HSE06 gives Na2TlGaSe6 in Cm, monoclinic a calculated Eg (direct) of 0.596 eV and a harmonic average of the effective mass of holes over crystal directions of 0.244 m_0.

r2SCAN and HSE06 gives CuMgP2O7 in P-1 a highest polar LO phonon frequency of 1266 1/cm.

r2SCAN+rVV10 gives a neutral silicon vacancy defect (Vac_Si) in RbLaSiS4 in Pnma, orthorhombic (Si-rich conditions) a change in total magnetic moment of 0.0 Bohr magnetons.

r²SCAN gives Ti3Ni5Al4 in Pmm2, orthorhombic a mean density of states in a window of roughly ±0.4 eV centred on EF of 0.726 states/eV per atom.

Boltzmann equation in PET-MAD, on a structure that the potential relaxed and DFT didn't gives RbPaO3 in Pm-3m (temperature: 300) an average lattice thermal conductivity at 300 K from the Boltzmann transport equation with a machine-learned potential of 3.99 W/(m K), a phonon thermal conductivity in the direction of highest conductivity at 300 K from Boltzmann transport calculations with an ML potential of 3.99 W/(m K), a smallest eigenvalue of κ_lat (ML potential, phonon BTE, T = 300 K) of 3.99 W/(m K), a ratio of largest to smallest principal lattice thermal conductivity at 300 K from the phonon Boltzmann equation with a machine-learnt potential of 1.00, a MLIP-BTE average κ_lat at 300 K with no isotope scattering of 3.99 W/(m K) and a mean ratio of phonon linewidth to phonon frequency at 300 K from the Boltzmann equation with MLIP force constants of 5.92 %.

PBEsol+D3(BJ) predicts that ordered Ga0.5Al0.5Se0.5S0.5 in P3m1, trigonal (biaxial ε∥ = -2%, (0001) plane) has a volume per atom of 21 Å^3/atom.

PBEsol gives ordered NaMgAs0.5Sb0.5 in P4mm, tetragonal a lowest zone-center optical phonon frequency (negative if imaginary) of 74.08 1/cm.

r2SCAN+rVV10 gives 88.9ZnO·11.1Ga2O3 glass (remark: a learned potential made the glass) a minimum thermal conductivity at 300 K (Cahill-Pohl model) of 0.93 W/(m K), a Cahill-Pohl minimum thermal conductivity at high temperature of 1.0 W/(m K), a longitudinal speed of sound of 5.13 km/s and a transverse sound speed cT of 2.47 km/s.

r²SCAN predicts that Au3InGaSb in P2_1/m, monoclinic has a plasma frequency ωp of 5.97 eV, an rms band velocity at the Fermi level of 9.07 ×10⁵ m/s, a resistivity–mean free path product (ρλ) of 13.3 ×10⁻¹⁶ Ω m², a min. plasma freq. of 4.61 eV, a largest intraband plasma frequency of 6.85 eV and a resistivity scaling figure of merit ρλ for the best axis of 10.6 ×10⁻¹⁶ Ω m².

PBE0 predicts that Hf4SnS3Se7 in P3m1, trigonal ([1-100] axis strained uniaxially by -1.6%) has a calculated band gap of 1.5 eV.

r²SCAN gives Mg5Hg3 in P63/mcm a ρ(300 K) for 8 nm × 8 nm wire from r2SCAN of 26.2 micro-ohm cm.

In experiments on CuFeO2 (R-3m), the formation enthalpy is -512.9 kJ/mol (298 K). r2SCAN+D3 predicts that delafossite cuprous ferrite has a formation energy from the elements of -1.2 eV per atom.

PBEsol gives AuGe2SiP4 in Fmm2, orthorhombic a lowest zone-center optical phonon frequency (negative if imaginary) of 68.72 1/cm.

r2SCAN+rVV10 gives Ba3In2P4 in Pnnm (at 600 K) a third-order force as a percentage of the second-order force for classical thermal displacements of 28, a percentage of the inverse lifetime of heat-carrying phonons due to four-phonon collisions of 9 and a coherences' conductivity κC as a percentage of total lattice thermal conductivity of 10.

rVV10 predicts that AgBrCl in P2_1/m, monoclinic (+2% [010] uniaxial strain, lateral dimensions fixed) has a lowest zone-center optical phonon frequency (negative if imaginary) of 29.86 1/cm.

r²SCAN predicts that LaRhAl6 in P4/mmm has a mean La Bader volume of 23.5 Å^3, a mean Rh Bader volume of 35.3 Å^3 and a mean Al Bader volume of 15.4 Å^3.

TASK predicts that a (110)-oriented surface of NbMnFeAl in F-43m, cubic (film 4.2 angstroms in thickness) has a net spin moment of 0.9 μB/atom.

r2SCAN+rVV10 predicts that Y6Ge2BiTe3 in C2/m, monoclinic has a 5p-projected local density of states at the Fermi level per eV per tellurium atom of 0.043.

r²SCAN gives ScAuSi in P-6m2, hexagonal an average Bader charge of Sc of 1.63 e, an average Bader charge of Au of -1.51 e and an average Bader charge of Si of -0.12 e.

r²SCAN predicts that La4Ti2Zn2Bi3AsO4 in Fmm2, orthorhombic has a mean Bi–neighbor distance (4 nearest neighbors) of 2.811 Å.

HSE06 gives CaCo2F6 in P-31m, trigonal a calculated band gap of 5.1 eV.

r²SCAN predicts that Cu3Au-type ZrPt3 has a Fermi-level density of states of 0.11 per eV per atom.

r2SCAN with HSE06 band edges predicts that interstitial Sc in zircon-type ScVO4 in I41/amd (in the growth that favours it most) (remark: further charges may be stable) has a ΔEf(q = +3) with the Fermi energy at the VBM of -5.25 eV and a ΔEf(q = +2) with the Fermi energy at the VBM of -2.48 eV.

r²SCAN predicts that Zr2RuZn in P4/mmm, tetragonal has a mean density of states in a window of roughly ±0.2 eV centred on EF of 0.399 states/eV per atom.

r²SCAN gives CaSnIrO6 in P-31c, trigonal a volume per atom of 13 Å^3/atom.

QSGW with the vertex predicts that Mg3TeSe2 in P-3m1 has a vertex-corrected QSGW band gap of 1.89 eV and a smallest direct gap in vertex-corrected quasiparticle self-consistent GW of 2.79 eV.

r2SCAN+SOC gives MoMnFe2 in F-43m a Mn orbital moment for magnetization along the a axis of 0.011 Bohr magnetons.

r²SCAN predicts that uranium arsenide (UAs) in R-3m, rhombohedral has a 450 nm reflectance of 35 %, a 550 nm reflectance of 33 %, a 633 nm reflectance of 34 % and a 650 nm reflectance of 34 %.

r²SCAN predicts that K4AmO4 in C2/m, monoclinic has an energy above the convex hull of 30 meV atom⁻¹, a cohesive energy of 3.81 eV per atom, a mass per unit volume of 4.37 g/cm³ and a ΔHf (incl. SOC) of -1.961 eV per atom.

r²SCAN predicts that Ca2Ga6Al in P-3m1 has an interband ε2 at 0.5 eV of 102, an interband ε2 at 0.75 eV of 85, an interband ε2 at 1 eV of 54, an interband ε2 at 1.25 eV of 36, an interband ε2 at 1.5 eV of 33 and an interband ε2 at 2 eV of 30.

r2SCAN+rVV10 gives C16H24Cl4CuN2 in C2, monoclinic a bulk modulus K of 11 GPa.

r2SCAN+U gives Cu5Al3F24 in P2/m, monoclinic (remark: the magnetic order is undecided) a largest atomic magnetic moment of 1.24 Bohr magnetons, a magnetization of 0.05 T and a min(E_non-FM) − EFM of -49 meV per magnetic atom.